Simulation summary

r²SCANh run on GdAu3O6 in C2/c finished: electronic band gap (r2SCANh hybrid meta-GGA) = 2.47 eV